{"formula": "tetragonal CsAgO", "sg": "I4/mmm", "case": "Cs vacancy (V(Cs)), in the growth that favours it most", "xc": "r2SCAN+rVV10 with HSE06 band edges", "remark": "further charges may be stable", "formation energy with the Fermi level at midgap [eV]": 1.46}
{"formula": "monoclinic AgCuGa2Te2Se2", "sg": "C2", "case": "vanadium on the Cu site, in the growth that favours it most", "xc": "r2SCAN+rVV10 with HSE06 band edges", "remark": "further charges may be stable", "formation energy with the Fermi level at midgap [eV]": 1.22}
{"formula": "tetragonal CdZn4Se5", "sg": "I-4m2", "case": "Se-on-Cd antisite (Se(Cd)), in the growth that favours it most", "xc": "r2SCAN with HSE06 band edges", "formation energy with the Fermi level at midgap [eV]": 1.40}
{"formula": "hexagonal Al4SiC4", "sg": "P6_3mc", "case": "Al-on-Si antisite (Al(Si)), in the growth that favours it most", "xc": "r2SCAN with HSE06 band edges", "formation energy with the Fermi level at midgap [eV]": 0.04}
{"formula": "cubic CdZn3Se4", "sg": "P-43m", "case": "Zn self-interstitial (Zn(i)), in the growth that favours it most", "xc": "r2SCAN with HSE06 band edges", "remark": "further charges may be stable", "formation energy with the Fermi level at midgap [eV]": 1.23}
{"formula": "rhombohedral KLaTe2", "sg": "R-3m", "case": "Te self-interstitial (Te(i)), in the growth that favours it most", "xc": "r2SCAN+rVV10 with HSE06 band edges", "remark": "further charges may be stable", "formation energy with the Fermi level at midgap [eV]": 1.49}
{"formula": "chalcopyrite cadmium tin diarsenide", "sg": "I-42d", "case": "In on the Cd site (In(Cd)), in the growth that favours it most", "xc": "r2SCAN+rVV10 with HSE06 band edges", "remark": "further charges may be stable", "formation energy with the Fermi level at midgap [eV]": -0.23}
{"formula": "SrGa2Si2O8", "sg": "C2/c", "case": "La on Sr's site, in the growth that favours it most", "xc": "r2SCAN with HSE06 band edges", "formation energy with the Fermi level at midgap [eV]": -0.45}
{"formula": "Dy3AgGeS7", "sg": "P63", "case": "N on S's site, site 6c at 0.1 0.58 0.65, in the growth that favours it most", "xc": "r2SCAN with HSE06 band edges", "remark": "further charges may be stable", "formation energy with the Fermi level at midgap [eV]": 2.11}
{"formula": "orthorhombic Mg2CdS3", "sg": "Fdd2", "case": "Mg vacancy (V(Mg)), site 8a at 0 0 0, in the growth that favours it most", "xc": "r2SCAN with HSE06 band edges", "remark": "further charges may be stable", "formation energy with the Fermi level at midgap [eV]": 2.20}
{"formula": "monoclinic Bi3InSn2Se8", "sg": "C2/m", "case": "In-on-Bi antisite (In(Bi)), site 2a at 0 0 0, in the growth that favours it most", "xc": "r2SCAN+rVV10 with HSE06 band edges", "remark": "further charges may be stable", "formation energy with the Fermi level at midgap [eV]": 0.07}
{"formula": "monoclinic Cu2Al2Te3S", "sg": "C2", "case": "Al-on-Cu antisite (Al(Cu)), in the growth that favours it most", "xc": "r2SCAN+rVV10 with HSE06 band edges", "remark": "further charges may be stable", "formation energy with the Fermi level at midgap [eV]": 2.35}
{"formula": "ferroelectric LiTaO3", "sg": "R3c", "case": "Ti on Ta's site, in the growth that favours it most", "xc": "r2SCAN with HSE06 band edges", "formation energy with the Fermi level at midgap [eV]": 0.32}
{"formula": "stannite Cu2ZnSiTe4", "case": "F on the Te site (F(Te)), in the growth that favours it most", "xc": "r2SCAN+rVV10 with HSE06 band edges", "formation energy with the Fermi level at midgap [eV]": 2.22}
{"formula": "triclinic Rb3Pr3P4S16", "sg": "P-1", "case": "Rb-on-Pr antisite (Rb(Pr)), site 2i at 0.26 0.72 0.26, in the growth that favours it most", "xc": "r2SCAN+rVV10 with HSE06 band edges", "formation energy with the Fermi level at midgap [eV]": 0.62}
{"formula": "Ag2CdGeTe2Se2", "sg": "C2", "case": "Te vacancy, in the growth that favours it most", "xc": "r2SCAN+rVV10 with HSE06 band edges", "remark": "further charges may be stable", "formation energy with the Fermi level at midgap [eV]": 1.73}
{"formula": "celestine (strontium sulphate)", "case": "F on the O site (F(O)), site 4c at 0.2 0.25 0.54, in the growth that favours it most", "xc": "r2SCAN with HSE06 band edges", "formation energy with the Fermi level at midgap [eV]": 0.75}
{"formula": "tetragonal magnesium germanium diphosphide", "sg": "I-42d", "case": "Ge vacancy (V(Ge)), in the growth that favours it most", "xc": "r2SCAN with HSE06 band edges", "remark": "further charges may be stable", "formation energy with the Fermi level at midgap [eV]": 2.11}
{"formula": "α-Sr3(PO4)2", "sg": "R-3m", "case": "Sr vacancy, site 6c at 0 0 0.21, in the growth that favours it most", "xc": "r2SCAN with HSE06 band edges", "remark": "further charges may be stable", "formation energy with the Fermi level at midgap [eV]": -2.09}
{"formula": "trigonal BaMg2P2", "sg": "P-3m1", "case": "Mg self-interstitial (Mg(i)), in the growth that favours it most", "xc": "r2SCAN+rVV10 with HSE06 band edges", "remark": "further charges may be stable", "formation energy with the Fermi level at midgap [eV]": 0.06}
{"formula": "triclinic Cu2ZnSnSe3S", "sg": "P1", "case": "N on the S site (N(S)), in the growth that favours it most", "xc": "r2SCAN with HSE06 band edges", "formation energy with the Fermi level at midgap [eV]": 2.56}
{"formula": "monoclinic Sr3B6O11F2", "sg": "P2_1", "case": "O self-interstitial (O(i)), in the growth that favours it most", "xc": "r2SCAN with HSE06 band edges", "formation energy with the Fermi level at midgap [eV]": 0.78}
{"formula": "double perovskite calcium magnesium tungstate", "case": "Mg-on-Ca antisite (Mg(Ca)), in the growth that favours it most", "xc": "r2SCAN with HSE06 band edges", "remark": "further charges may be stable", "formation energy with the Fermi level at midgap [eV]": 0.85}
{"formula": "CaCu2O4", "sg": "I41/a", "case": "interstitial Cu, in equilibrium with the phases into which the crystal would decompose", "xc": "r2SCAN with HSE06 band edges", "formation energy with the Fermi level at midgap [eV]": 1.98}